Q: What does DFT-HSE06 give for As4 Hg1 Mg1 Si2 [#82] (temperature: 300, grain: 50)?
A: The lattice thermal conductivity along the c axis at 300 K (BTE, HSE06) is 4.09 W/m·K and the κL/κL,bulk for a grain size of 50 nm (HSE06, 300 K) is 40 %.

Task: estimate the DFT-HSE06 result for Ga1 Na1 O6 Si2 [#15] (temperature: 300).
Answer: lattice thermal conductivity along the c axis at 300 K (BTE, HSE06) 8.01 W/m·K

Q: What does DFT-HSE06 give for Ag1 Al1 Be2 O4 [#166] (temperature: 300)?
A: The lattice thermal conductivity along the c axis at 300 K (BTE, HSE06) is 25.93 W/m·K.

Q: What does DFT-HSE06 give for Po1 Ra1 [#225] (temperature: 300)?
A: The lattice thermal conductivity along the c axis at 300 K (BTE, HSE06) is 4.36 W/m·K.